Simulation summary

Crystal & Symmetry & Theory & Result \\
\hline
MgCuAgI4 & Ama2 & DFT (PBEsol) & unit cell volume 943.3 Å³; number of formula units Z 4 \\
Li3GaN2 & I41/amd & DFT (PBE) & unit cell volume 576.1 Å³; number of formula units Z 8 \\
C₄H₁₂I₆O₄Ta₂ & P1̄, no. 2 & r2SCAN+D3(BJ) & unit cell volume (28 atoms) 484.4 Å³ \\
AgCuGa₂Te₃S & Cm, no. 8 & HSE06 hybrid DFT & unit cell volume 427.0 Å³; number of formula units Z 2 \\
MnFePd₃Ni₃ & P4mm, no. 99 & DFT (PBEsol) & unit cell volume (Z = 1) 100.2 Å³ \\
Pb₂SnZrO₆ & P4/mmm, no. 123 & r2SCAN meta-GGA & unit cell volume 140.1 Å³; number of atoms in the cell 10 \\
KLiTe & P4/nmm, no. 129 & HSE06 hybrid DFT & unit cell volume 179.9 Å³; number of formula units Z 2 \\
CuTa₂Sb₃ & P4̄m2, no. 115 & mBEEF & unit cell volume (Z = 1) 114.0 Å³ \\